Calculated properties

thallium antimony telluride [R-3m, rhombohedral] by HSE06 with spin-orbit coupling -> HSE06+SOC band gap 0.00 eV, E$_{inv}$ (HSE06, negative for inverted bands) -0.01 eV
SnPo [Pnma, orthorhombic] by HSE06 with spin-orbit coupling -> HSE06+SOC band gap 0.00 eV, E$_{inv}$ (HSE06, negative for inverted bands) 0.22 eV, topological bandgap E$_g$,topo (HSE06) 0.00 eV